formula, method, remark, calculated band gap Eg excluding band-tail states [eV]
a-As27Ge7Se56.1Te9.9, HSE06, a learned potential made the glass, 2.039
a-Ga6Ge32Sb13Se49, HSE06, a learned potential made the glass, 1.775
amorphous Ge36Si9Te28.6Se26.4, HSE06, a learned potential made the glass, 1.690
a-Ge32Sb7Se21.6Si16Te23.4, HSE06, a learned potential made the glass, 1.560
a-As44Te56, HSE06, a learned potential made the glass, 1.301
amorphous Si19Ga14Ge7Se60, HSE06, a learned potential made the glass, 2.564
a-Ge13Se71Si16, HSE06, a learned potential made the glass, 2.481
a-Ga9Ge32Se59, HSE06, a learned potential made the glass, 2.114